Calculated properties

r2SCAN+rVV10 with HSE06 band edges run on GaSe (0001) (P63/mmc) covered by AlAs (110) (F-43m) finished: ΔEv (AlAs relative to GaSe) = -0.24 eV, ΔEc (AlAs relative to GaSe) = -0.06 eV
r2SCAN+rVV10 with HSE06 band edges run on InN (10-10) (P63mc) covered by BN (0001) (P63/mmc) finished: ΔEv (BN relative to InN) = -0.588 eV, ΔEc (BN relative to InN) = 4.24 eV
r2SCAN+rVV10 with HSE06 band edges run on WSe2 (0001) (P63/mmc) covered by PdS2 (001) (Pbca) finished: ΔEv (PdS2 relative to WSe2) = -0.242 eV, ΔEc (PdS2 relative to WSe2) = -0.752 eV
r2SCAN+rVV10 with HSE06 band edges run on GaS (0001) (P63/mmc) covered by In6WO12 (0001) (R-3) finished: ΔEv (In6WO12 relative to GaS) = -1.46 eV, ΔEc (In6WO12 relative to GaS) = -0.02 eV
r2SCAN+rVV10 with HSE06 band edges run on Sr3V2O8 (0001) (R-3m) covered by SnS2 (0001) (P-3m1) finished: ΔEv (SnS2 relative to Sr3V2O8) = -1.20 eV, ΔEc (SnS2 relative to Sr3V2O8) = -4.15 eV
r2SCAN+rVV10 with HSE06 band edges run on HfSe3 (001) (P21/m) covered by KF (100) (Fm-3m) finished: ΔEv (KF relative to HfSe3) = -2.47 eV, ΔEc (KF relative to HfSe3) = 5.11 eV
r2SCAN+rVV10 with HSE06 band edges run on CuInTe2 (110) (I-42d) covered by CrSi2 (10-10) (P6222) finished: ΔEv (CrSi2 relative to CuInTe2) = 0.23 eV, ΔEc (CrSi2 relative to CuInTe2) = 0.78 eV
r2SCAN+rVV10 with HSE06 band edges run on P-1 Nb2Se9(010) on R3m MoS2(0001) finished: ΔEv (Nb2Se9 relative to MoS2) = -0.21 eV, ΔEc (Nb2Se9 relative to MoS2) = -0.13 eV